First-principles data

| compound | symmetry | functional | remark | result |
|---|---|---|---|---|
| PoBiBr | P3m1 | PET-MAD-S 1.6+D3(BJ) (machine-learned potential) | - | unit cell volume 105.8 Å³; number of formula units Z 1 |
| Ni3Pt | C2/c, No. 15 | PET-OMat-S (machine-learned potential) | - | cell volume V 194.4 Å³; number of atoms in the cell 16; volume per atom 12.15 Å³ |
| NiNbHf2Si4 | Pm, No. 6 | r²SCAN+rVV10 | - | volume of the conventional unit cell (Z = 1) 122.7 Å³ |
| Al2TiB6 | R-3m, No. 166 | PET-OMAD-S (machine-learned potential) | - | unit cell volume (hexagonal axes, Z = 3) 227.8 Å³; volume per atom 8.437 Å³ |
| Ag2SnF6 | P-31m | r²SCAN+D3(BJ)-ATM | - | conventional cell volume 136.6 Å³; number of atoms in the cell 9 |
| CuLi4PBrCl | Imm2, No. 44 | r²SCAN+D3(BJ) | - | conventional cell volume (Z = 2) 325.5 Å³ |
| Y2CaGe4O12 | P4/nbm, No. 125 | r²SCAN+rVV10 | - | unit cell volume (Z = 2) 507.3 Å³; volume per atom 13.35 Å³ |
| Na4AgCl5 | R-3m | LDA | - | unit cell volume (hexagonal axes, Z = 3) 606.3 Å³; volume per atom 20.21 Å³ |
| Pt3K2Te4 | Fmmm, No. 69 | r²SCAN+rVV10+SOC | doubtful: it relaxed to a cell whose proportions differ from the given one's by over 8% | volume of the unit cell 1051 Å³; number of atoms in the cell 36; volume per atom 29.20 Å³ |
| Sc3Au2Sn3 | P-62m | AM05 | - | volume of the unit cell (Z = 1) 165.8 Å³ |
| C9H9ClN2O2 | P-1, No. 2 | rVV10 | - | unit cell volume (46 atoms) 442.9 Å³ |
| SnCdPSb | R3m, No. 160 | GGA-PBE | - | volume of the conventional unit cell (hexagonal axes, 12 atoms) 372.4 Å³; volume per atom 31.03 Å³ |
| AuLa3S6 | P-1, No. 2 | HSE | - | cell volume (Z = 1) 259.5 Å³ |
| HfRuCoAl | F-43m | r²SCAN | - | unit-cell volume (16 atoms) 228.4 Å³ |
| Cs4Ca4AsPSb2 | C2 | PET-OMat-S+D3(BJ) (machine-learned potential) | - | unit cell volume 926.8 Å³; number of atoms in the cell 24 |
| W5TiSb2 | P-4m2, No. 115 | GGA-PBEsol | - | unit-cell volume 131.2 Å³; number of formula units Z 1; volume per atom 16.40 Å³ |
| Zr3Ba4Se10 | I4/mmm, No. 139 | r²SCAN | - | volume of the unit cell 1024 Å³; number of formula units Z 2 |
| Pa2SnO2 | I4/mmm | r²SCAN | - | cell volume (10 atoms) 192.5 Å³; volume per atom 19.25 Å³ |
| GeO2 | R32, No. 155 | PET-OMAD-S (machine-learned potential) | - | conventional cell volume (hexagonal axes, Z = 9) 508.9 Å³ |
| Ca4Cd2SbAsBi2 | Cm, No. 8 | r²SCAN | - | unit cell volume 585.6 Å³; number of atoms in the cell 20; volume per atom 29.28 Å³ |
| L10 PtPd | P4/mmm | GGA-PBEsol | - | conventional cell volume (2 atoms) 29.46 Å³ |
| K2Na2Mg3ZnP4 | Fmm2 | AM05 | - | volume of the unit cell 1085 Å³; number of atoms in the cell 48 |
| YGa3 | Pm-3m | r²SCAN | - | volume of the conventional unit cell 76.72 Å³; number of atoms in the cell 4 |
| AlBP2 | P3m1, No. 156 | GGA-PBEsol | - | unit-cell volume (Z = 1) 63.03 Å³ |